TaMoGe2Si2 in C2/m; DFT (PBEsol); cell volume: 175.1 Å³; number of atoms in the cell: 12; volume per atom: 14.59 Å³
MgSc2O4 in Fd-3m; PBE0; cell volume: 668.1 Å³; number of formula units Z: 8
NaSbTe2 in R-3m; PET-OMat-S (machine-learned potential); cell volume (hexagonal axes, 12 atoms): 389.0 Å³
WSeS in Imm2; rev-vdW-DF2; cell volume (Z = 8): 463.7 Å³
RbNaTa2O6 in Fm-3m; r2SCAN+rVV10; cell volume: 505.6 Å³; number of formula units Z: 4
ScZn2Ge3 in P6/mmm; DFT (r2SCAN); cell volume (12 atoms): 208.9 Å³
Na3TaTe4 in I-43m; r2SCAN+rVV10; cell volume: 505.4 Å³; number of formula units Z: 2; volume per atom: 31.59 Å³
La3Rh3Ga2 in Cmcm; DFT (r2SCAN); cell volume: 710.4 Å³; number of atoms in the cell: 32; volume per atom: 22.20 Å³